Formula	Symmetry	Case	Functional	Result
ZrMnSb	P4/nmm	-	r2SCAN meta-GGA	calculated band gap 0.0 eV
magnesium zirconium nitride (Mg4ZrN4)	P-1, No. 2	substitutional Al impurity at the Mg site, 2i site, fractional coordinates 0.26, 0.74, 0.5, growth regime where this defect forms most readily	r²SCAN with HSE06 band edges	formation energy with Fermi level in mid gap -0.37 eV
CuP2Se	Pbca	I on Se's site	r²SCAN+rVV10 with HSE06 band edges	zero phonon line (electron capture at charge +1) 0.85 eV; relaxation energy (electron capture at charge +1) 0.21 eV; mean phonon energy (electron capture at charge +1) 28 meV; emission peak if radiative (electron capture at charge +1) 0.64 eV; emission width at 300 K (electron capture at charge +1) 0.26 eV
barium calcium iron oxide (Ba3CaFe2O9)	P-3m1, No. 164	-	HISS	volume 13 Å³ per atom